tetragonal bismuth oxyfluoride (001)/rhombohedral magnesium cyanamide (01-12) by r2SCAN+rVV10 with HSE06 band edges => valence band lineup (BiOF measured from MgCN2) -1.87 eV
Hf6Ru5Ir (Immm, orthorhombic) by DFT (r2SCAN) => real part of the relative permittivity at 633 nm 4.5, optical dielectric constant (imaginary part, 633 nm) 21
amorphous Te-Se-Ge-Sb (31.2 at.% Se, 9 at.% Ge and 9 at.% Sb, balance Te) by r2SCAN+D3 (remark: a learned potential made the glass) => energy of formation (E_form) -0.012 eV/atom
BaBiBS4 (P2_1/m, monoclinic) by DFT (r2SCAN) => hole effective mass along b 0.75 m_0, hole effective mass along a direction 3° from [101] 2.1 m_0, hole effective mass along a direction 14° from [10−1] 3.6 m_0
Fe(C4H4N8)(SCN)2·2H2O (P-1, triclinic), CB electrons by r2SCAN + spin-orbit coupling (remark: The undoped crystal's own electrons and holes change the coefficient by 10 μV/K or more up to 10¹⁹ per cm³ at 600 K and up to 10²⁰ at 900 K, and the second set's often at heavier doping and lower temperature too. Those values hang on the gap, and on giving electrons and holes the same relaxation time. r2SCAN usually makes a gap too narrow; The electrons are so heavy that they may hop rather than move in bands, which the calculation assumes) => S at carrier concentration 1e+19 cm⁻³ and T = 900 K -59 μV K⁻¹, S at carrier concentration 1e+20 cm⁻³ and T = 900 K -266 μV K⁻¹, S at carrier concentration 1e+21 cm⁻³ and T = 900 K -139 μV K⁻¹
Y2VO4(AsO4) (I-4m2), holes by HSE06 + spin-orbit coupling => S at carrier concentration 1e+18 cm⁻³ and T = 900 K 869 μV K⁻¹, S at carrier concentration 1e+19 cm⁻³ and T = 900 K 670 μV K⁻¹, S at carrier concentration 1e+20 cm⁻³ and T = 900 K 472 μV K⁻¹, S at carrier concentration 1e+21 cm⁻³ and T = 900 K 278 μV K⁻¹
NbV5 (Cmmm, orthorhombic), biaxially strained by -1% in the (001) plane by PET-OMAD-S (machine-learned potential) => V/N 13.6 A^3/atom
LaFe2GeP (I4mm) by DFT (r2SCAN) => La 5d PDOS at EF (states/eV/La atom) 0.23, La 4f PDOS at EF (states/eV/La atom) 0.054, Fe 3d PDOS at EF (states/eV/Fe atom) 0.46, Ge 4s PDOS at EF (states/eV/Ge atom) 0.016, Ge 4p PDOS at EF (states/eV/Ge atom) 0.12, P 3p PDOS at EF (states/eV/P atom) 0.079
CrAsO4 (Pnma, orthorhombic), O 1s level by r2SCAN+U => binding energy below the valence band edge 529.60 eV
ZnNiScO4 (C2/c, monoclinic) by r2SCAN+U => elastic shear modulus 68.0 GPa, E-modulus 180 GPa, Poisson ratio (ν) 0.32, density ρ 5.09 g cm⁻³, bulk modulus 169 GPa, universal anisotropic index 0.45
La2Ga3Si2 (C2/m) by DFT (r2SCAN) => average net Bader charge per La atom 1.33 e, average net Bader charge per Ga atom -0.30 e, average net Bader charge per Si atom -0.87 e
Sc2Fe (C2/m, monoclinic) by DFT (r2SCAN) => antiferromagnetic ordering temperature 653 K, magnetic ordering temperature in the mean-field approximation 1270 K, TCW 1060 K, spin-wave bandwidth 477 meV
Ba2ReH7 (Fmm2, orthorhombic) by Meep, on r2SCAN with the gap of HSE06 => wire-grid polarisation extinction ratio for 193 nm light 23.8 dB, WGP transmittance at 193 nm 26 %
InUCl5 (C2/c, monoclinic) by r2SCAN+U => energy above the convex hull 101 meV per atom, density ρ 3.51 g cm⁻³
Hf3Ge (P42/n), gap: HSE06 by Meep, on r2SCAN => best focus (BF) difference between two pitches on the photomask 5.8 nm, dense-line contrast of the mask 96.7 %
TiCuGeAs (P4/nmm) by DFT (r2SCAN) => real part of the relative permittivity at 633 nm 6.7, optical dielectric constant (imaginary part, 633 nm) 20
Tl3VO4 (Imm2, orthorhombic) by DFT (r2SCAN) => energy above the convex hull 7 meV per atom, cohesive energy of the solid 4.46 eV/atom, density ρ 7.68 g cm⁻³, formation enthalpy with spin-orbit coupling -1.618 eV/atom
ordered Cd0.5Zn0.5Se (R3m, rhombohedral) by r2SCAN+rVV10 => electron effective mass in the ab plane 0.11 m_0, electron effective mass along c 0.12 m_0
tetragonal PbTiO3 (P4mm), interstitial Pb by r2SCAN with HSE06 band edges (remark: further charges may be stable) => zero-phonon line energy E_ZPL for capture of an electron by the defect with charge +3 1.93 eV, structural relaxation energy after a defect of charge +3 captures an electron 0.59 eV, free-to-bound emission peak (radiative electron capture, initial q = +3) 1.34 eV, emission linewidth at 300 K for electron capture by the +3 charge state 0.50 eV
Nb3W(PO4)6 (R3, rhombohedral) by r2SCAN+U => mean Nb Bader volume 8.9 Å3, mean W Bader volume 13.3 Å3, mean P Bader volume 2.8 Å3, mean O Bader volume 16.4 Å3
Cu4AuBi (F-43m) by hybrid DFT (HSE06) => calculated SOC-corrected band gap 0.00 eV
monoclinic ZrO2 (P2_1/c, monoclinic), La–N complex (LaZr–NO) by PBE0 (remark: the host may rearrange around La_Zr–N_O(+5); La_Zr–N_O(+5) may not be converged) => binding energy ((La_Zr–N_O)[+5] formed from La_Zr[0] + N_O[+5], positive means attraction) 1.44 eV
La2PdPt4Al3 (P-4m2) by DFT (r2SCAN) => bare intraband plasma frequency ħω_p 3.63 eV, lowest principal unscreened plasma frequency 3.02 eV, lowest plasmon energy 13.08 eV, localized surface plasmon resonance quality factor −ε1/ε2 at 633 nm 0.39, total solar absorptance of an opaque surface 40 %, VLT (10 nm film) 33 %
Ca5P8 (C2/m, monoclinic), biaxially strained by -1% in the (001) plane by DSH => calculated smallest direct gap 1.934 eV